| compound | symmetry | system | method | remark | result |
|---|---|---|---|---|---|
| RuO(SO₄) | C2/c | - | r²SCAN | - | volume 11.5 Å³ per atom |
| ScIr₇ | Fm-3m | - | r²SCAN | - | energy of formation -0.39 eV per atom |
| Zr4RhPt | I422 | - | r²SCAN | - | bulk modulus 140 GPa |
| Sc₂Hf₃Zr | C2/c | - | r²SCAN | - | mean Bader charge (Sc) 1.18 e; mean Bader charge (Hf) -0.91 e; mean Bader charge (Zr) 0.36 e |
| ZrGeTe₃Se | Cmc2₁ | - | HSE06+SOC | - | undoped Seebeck coefficient with scattering by density of states (600 K) 376 μV/K; undoped Seebeck coefficient with scattering by density of states (900 K) 252 μV/K |
| AgCuHgSnTe4 | I-4 | - | r²SCAN+rVV10 | - | vibrational free energy (50 K) 17 meV/atom; vibrational free energy (100 K) 8 meV/atom; vibrational free energy (200 K) -24 meV/atom; vibrational free energy (298 K) -67 meV/atom; vibrational free energy (600 K) -245 meV/atom; vibrational free energy (1000 K) -541 meV/atom |
| SrRu₂B₂ | I4/mmm | - | r²SCAN | - | superconducting gap 0.026 meV; London penetration depth 93 nm; coherence length 1800 nm; Sommerfeld coefficient with phonon enhancement 6.9 mJ/(K² mol of formula units); states of both spins at Fermi level 0.43 per eV per atom; plasma energy 2.5 eV |
| RbMn4O8 | Cm | temperature: 300 | Boltzmann equation in the hybrid HSE06 | without scattering by spins | mean lattice thermal conductivity at 300 K by the Boltzmann equation in HSE06 10.93 W/(m K); lattice thermal conductivity in HSE06 at 300 K in the worst direction 2.91 W/(m K); ratio of the lattice thermal conductivity in HSE06 at 300 K in the best direction to that in the worst 8.3 |
| Sr₂UF₈ | C2/m | - | r²SCAN+U shifted to the HSE06 gap | - | onset of direct absorption at 1 per μm 4.80 eV; calculated onset above band gap 1.06 eV; onset of direct absorption at 10 per μm 7.23 eV; direct absorption at 589 nm 0.00 per μm; efficiency of an ideal solar cell 0.5 μm thick by direct absorption 0.0 % |
| Ag3Sn on ZnO(10-10) | - | - | r²SCAN with HSE06 band edges | this method failed its lab check | electron barrier 0.03 eV; hole barrier 2.47 eV |
| SmScSi | I4/mmm | - | r²SCAN | - | states at the Fermi level 0.52 per eV per atom |
| Zr₃CoIr₂Ga₂Al | Amm2 | - | r²SCAN | - | net moment 0.08 μB per atom |
| Mg₂TeI₂ | R-3m | - | r²SCAN+rVV10 | - | electrons per atom (filled shells, Te 5s) 1.9; band centre from the valence band top (filled shells, Te 5s) -10.40 eV; electrons per atom (filled shells, Te 5p) 5.4; band centre from the valence band top (filled shells, Te 5p) -1.92 eV; electrons per atom (filled shells, I 5p) 5.6; band centre from the valence band top (filled shells, I 5p) -2.42 eV |
| Hf₃Pt₃As₄ | I-43d | - | r²SCAN | - | distance to the next valence band 0.00 eV |
| Ba9Y2Si6O24 | R-3 | - | r²SCAN | - | field gradient Vzz (Y) -2.41 ×10²¹ V/m²; field gradient's asymmetry (Y) 0.00; field gradient Vzz (Si) -2.84 ×10²¹ V/m²; field gradient's asymmetry (Si) 0.43 |
| Sb₂Se₂Te | R3m | - | optB88-vdW | - | lowest optical phonon at the zone centre (negative if imaginary) 46.52 cm⁻¹ |